Simulation summary

anti-CdI2-type dititanium oxide (P-3m1) was studied in r2SCAN, where its plasma energy equals 3.8 eV, its root mean square Fermi speed equals 0.47 ×10⁶ m/s, its states of both spins at Fermi level equals 0.31 per eV per atom, its electron phonon coupling lambda equals 0.24, its transport electron phonon coupling equals 0.28 and its phonon energy below which half of the transport coupling lies equals 34 meV.